crystal	space group	system	method	long-wavelength refractive index (IPA)	Δn(ω→0) in the IPA
NaCa₃RuO₆	R3̄c, rhombohedral	gap: HSE06, wavelength: 193, thickness: 500	r2SCAN with independent particles and HSE06's gap, at long wavelengths	2.15	0.043
Rb₄Re₂O₉	P1, triclinic	gap: G0W0, wavelength: 470, thickness: 500	r2SCAN with independent particles and G0W0's gap, at long wavelengths	1.72	0.076